First-principles data

tetragonal CuAlSe2(110)/cubic Si(110) interface by r²SCAN+rVV10 -> work of separation 1.95 J/m^2, shortest distance across the interface 2.23 Å, interface dipole potential -0.364 eV
monoclinic NbSb2(001)/C-type Lu2O3(110) interface by r²SCAN+rVV10 (remark: this method failed a lab check: work of separation) -> work of separation 1.77 J/m^2